Computed values

monoclinic Zn [C2/m] was studied in r2SCAN+D3(BJ), where its cell volume V equals 84.09 Å³, its number of atoms in the cell equals 6 and its volume per atom equals 14.02 Å³.
Pb3ZnSe2Te2 [R-3m] was studied in rev-vdW-DF2, where its cell volume V (hexagonal axes) equals 722.2 Å³, its number of atoms in the cell equals 24 and its volume per atom equals 30.09 Å³.
Within B3LYP, FeB-type MnB [Pnma] is found to have a cell volume V (Z = 4) of 69.60 Å³.
Within LDA, tetragonal HfMnAg [I4mm] is found to have a cell volume V of 96.06 Å³ and a number of formula units Z of 2.
Within PET-OMat-S (machine-learned potential), orthorhombic Ta₂Nb₃Ge [Cmmm] is found to have a cell volume V of 213.5 Å³ and a number of formula units Z of 2.
Within r²SCAN, tetragonal Sr₅Ca₄Mg [P4/mmm] is found to have a cell volume V (10 atoms) of 472.7 Å³.
Pb2ZrSnO6 [P4mm] was studied in LDA, where its cell volume V (10 atoms) equals 137.3 Å³.
Within SCAN, half-Heusler LiCdP [F-43m] is found to have a cell volume V (12 atoms) of 224.2 Å³.
rhombohedral Zr₃N₂ [R3̄c] was studied in GGA-PBE, where its cell volume V (hexagonal axes, Z = 6) equals 438.0 Å³.
monoclinic Sc₆AuAl₃ [P2₁/m] was studied in r²SCAN, where its cell volume V (Z = 2) equals 411.2 Å³ and its volume per atom equals 20.56 Å³.
tetragonal CoNi₂Hg [P4/mmm] was studied in GGA-PBEsol, where its cell volume V equals 51.12 Å³, its number of formula units Z equals 1 and its volume per atom equals 12.78 Å³.
SrRh2Al2 [P4/nmm] was studied in PET-OMat-S (machine-learned potential), where its cell volume V (10 atoms) equals 194.4 Å³.
Within HSE06+D3(BJ), C5H5ClIAs [P21/m] is found to have a cell volume V (Z = 2) of 426.0 Å³.
monoclinic BaSnPbO₃ [Cc] was studied in r²SCAN, where its cell volume V (Z = 4) equals 517.4 Å³.
cubic LuRu₂In [Fm3̄m] was studied in r²SCAN, where its cell volume V equals 276.5 Å³ and its number of atoms in the cell equals 16.
Within r²SCAN, KTiSb [P4/nmm] is found to have a cell volume V (6 atoms) of 179.3 Å³.
Within r²SCAN, monoclinic TiO₂ [C2/m] is found to have a cell volume V (48 atoms) of 613.4 Å³ and a volume per atom of 12.78 Å³.
rhombohedral ordered Hf₀.₅Zr₀.₅ [R3̄m] was studied in GGA-PBE, where its cell volume V (hexagonal axes) equals 137.3 Å³, its number of atoms in the cell equals 6 and its volume per atom equals 22.89 Å³.
Within GGA-PBE, pyrite-type PtP₂ [Pa3̄] is found to have a cell volume V of 190.4 Å³ and a number of atoms in the cell of 12.
Within r2SCAN+rVV10, 1T-HfSe2 [P-3m1] is found to have a cell volume V (Z = 1) of 75.66 Å³.
Within r2SCAN+D3(BJ), monoclinic InSnS₃ [C2/m] is found to have a cell volume V of 492.6 Å³, a number of atoms in the cell of 20 and a volume per atom of 24.63 Å³.
Within r²SCAN, orthorhombic CoMn₃B₂ [Fmm2] is found to have a cell volume V of 221.2 Å³ and a number of atoms in the cell of 24.
Within OFR2, full-Heusler HfRh₂Al is found to have a cell volume V of 242.0 Å³ and a number of atoms in the cell of 16.
trigonal Nb₃Mo₃Al₂C₄ [P3m1] was studied in PET-MAD-S 1.6 (machine-learned potential), where its cell volume V equals 155.8 Å³, its number of atoms in the cell equals 12 and its volume per atom equals 12.99 Å³.
Within MACE-MPA-0 (machine-learned potential), orthorhombic Ag₂FeVS₄ [Amm2] (remark: not the ground state; doubtful) is found to have a cell volume V (32 atoms) of 690.7 Å³.
tetragonal MoPtAl₂ [P4/mmm] was studied in optB88-vdW, where its cell volume V equals 60.46 Å³ and its number of formula units Z equals 1.
hexagonal RuIr [P6̄m2] was studied in GGA-PBE, where its cell volume V equals 28.24 Å³, its number of formula units Z equals 1 and its volume per atom equals 14.12 Å³.
Within PET-OMat-S (machine-learned potential), CoSb2O4 [P42/mbc] is found to have a cell volume V of 447.4 Å³ and a number of formula units Z of 4.
Within GGA-PBEsol, tetragonal NaLiTe [P4/nmm] is found to have a cell volume V of 146.4 Å³ and a number of formula units Z of 2.
Within r²SCAN, PbO2 [I41/amd] is found to have a cell volume V (Z = 4) of 192.1 Å³.
orthorhombic Tl₄CrI₆ [Cccm] was studied in r2SCAN+U+rVV10, where its cell volume V (44 atoms) equals 1591 Å³ and its volume per atom equals 36.16 Å³.
monoclinic Cs₂RbInF₄ [P2/m] was studied in GGA-PBEsol, where its cell volume V equals 189.4 Å³ and its number of formula units Z equals 1.